Computed values

DFT-r2SCAN predicts that hexagonal Co9SnGe8 (cobalt tin germanide) (P-6m2, No. 187) has a calculated density of 8.25 g cm⁻³, a formation energy with respect to competing phases of 28 meV atom⁻¹, an atomization energy per atom of 4.33 eV/atom and a density of states at the Fermi level of 0.31 per eV per atom.